Computed values

Q: What does DFT (PBEsol) give for Heusler AlPd2Zr in Fm-3m?
A: The volume of the conventional unit cell (Z = 4) is 260.4 Å³.

Task: estimate the MACE-MPA-0 (machine-learned potential) result for CrCuSeTe in P3m1.
Answer: volume of the conventional unit cell (4 atoms) 79.59 Å³

Task: estimate the DFT (PBEsol) result for AlAsGa2In2P4 in Cm.
Answer: volume of the conventional unit cell 451.8 Å³ and number of atoms in the cell 20

Task: estimate the DFT (PBE) result for HfNbV4 in F-43m.
Answer: volume of the conventional unit cell 377.8 Å³ and number of atoms in the cell 24